Simulation summary

LiMgPtAs (space group F-43m) by TM -> volume of the conventional unit cell (Z = 4) 239.3 Å³, volume per atom 14.96 Å³
trigonal La2Ni3 (space group P-3m1, No. 164) by GGA-PBEsol -> conventional cell volume 108.8 Å³, number of atoms in the cell 5
ZnV3O(PO4)3 (space group P21) by r²SCAN+U -> unit cell volume 481.6 Å³, number of formula units Z 2, volume per atom 12.04 Å³
orthorhombic La2PdGe (space group Amm2, No. 38) by GGA-PBEsol -> cell volume (Z = 2) 203.5 Å³, volume per atom 25.44 Å³
tetragonal Sr2CoVO6 (space group P4/mmm, No. 123) by GGA-PBEsol -> cell volume 109.4 Å³, number of formula units Z 1, volume per atom 10.94 Å³
SmPd3B (space group Pm-3m) by GGA-PBEsol -> unit cell volume (5 atoms) 79.44 Å³, volume per atom 15.89 Å³
tetragonal CrPt4Au3 (space group I4/mmm, No. 139) by TM -> unit cell volume (Z = 2) 248.8 Å³
hexagonal ZrTaSi (space group P-62m, No. 189) by MACE-MPA-0 (machine-learned potential) -> unit-cell volume (9 atoms) 160.6 Å³, volume per atom 17.84 Å³
rhombohedral GeBi2Se2Te2 (space group R3m, No. 160) by rev-vdW-DF2 -> cell volume (hexagonal axes) 627.3 Å³, number of atoms in the cell 21, volume per atom 29.87 Å³
hexagonal KNi5 (space group P6/mmm, No. 191) by r²SCAN -> unit-cell volume 84.90 Å³, number of formula units Z 1
tetragonal Ag2PdSnO4 (space group I-4m2, No. 119) by SevenNet-l3i5 (machine-learned potential) -> unit cell volume 216.8 Å³, number of atoms in the cell 16
ScPd7 (space group Fm-3m) by r²SCAN -> volume of the conventional unit cell (Z = 4) 489.6 Å³
monoclinic CoCu2Al4 (space group C2/m, No. 12) by GGA-PBEsol -> unit cell volume 184.9 Å³, number of atoms in the cell 14
hexagonal TaBe2B6 (space group P63/mmc, No. 194) by r²SCAN -> cell volume V 141.8 Å³, number of atoms in the cell 18
Mg2TaWN5 (space group Cm) by r²SCAN -> unit-cell volume (18 atoms) 202.5 Å³
tetragonal HfSnSi2O8 (space group I-4m2, No. 119) by LAK -> unit cell volume 257.7 Å³, number of formula units Z 2
monoclinic NaPuO(PO4) (space group C2/c, No. 15) by r²SCAN+U -> unit-cell volume 464.0 Å³, number of formula units Z 4
trigonal SnPtSSe3 (space group P3m1, No. 156) by rev-vdW-DF2 -> unit cell volume (Z = 1) 138.7 Å³, volume per atom 23.12 Å³
BaCu2P2 (space group P4/nmm) by GGA-PBEsol -> conventional cell volume 174.8 Å³, number of atoms in the cell 10
tetragonal Yb2NiPdSb2 (space group P-4m2, No. 115) by HSEsol (remark: doubtful: the run may have ended in a false, metastable or unconverged electronic or spin state) -> volume of the conventional unit cell 133.5 Å³, number of formula units Z 1
orthorhombic SrY2Ge2Te (space group Pmmn, No. 59) by r²SCAN -> unit cell volume (Z = 2) 327.2 Å³
hexagonal Cr2GaC (chromium gallium carbide) (space group P63/mmc, No. 194) by AM05 -> volume of the unit cell (Z = 2) 85.60 Å³, volume per atom 10.70 Å³
V4SiAs4 (space group P21/m) by r²SCAN+rVV10 -> cell volume V (Z = 4) 566.3 Å³
monoclinic WMoS4 (space group Pc, No. 7) by PET-MAD-S 1.6+D3(BJ) (machine-learned potential) -> cell volume V 213.5 Å³, number of formula units Z 2